Simulation summary

lanthanum yttrium oxide in R-3, ordering with R-3 symmetry, 56% of pairs unlike by PBEsol (remark: doubtful: a label or description may not fit the structure that was computed) → energy difference ΔE with respect to the R-3 arrangement having 61% dissimilar-atom pairs -7.952 meV/atom